r2SCAN gives EuYbPd$_2$Pb$_4$ [Amm2, No. 38] an unsigned on-site spin magnetic moment (Eu, w/ SOC) of 6.81 μ_B.
r2SCAN gives La$_2$CoPtGe$_4$ [Amm2, No. 38] an unsigned on-site spin magnetic moment (Co, w/ SOC) of 1.02 μ_B.